r2SCAN+rVV10 gives CaMg5(CO3)(PO4)3(OH) in No. 2 a first-neighbor distance r(H–O) of 0.97 Å, a first-neighbor distance r(C–O) of 1.28 Å, a first-neighbor distance r(P–O) of 1.53 Å, a first-neighbor distance r(Mg–O) of 1.99 Å and a first-neighbor distance r(Ca–O) of 2.30 Å. DD-RSH-CAM gives O_i in C-type Lu2Si2O7 a (-2/-1) CTL above the VBM of 4.34 eV and a (-2/-1) CTL below the CBM of 4.20 eV.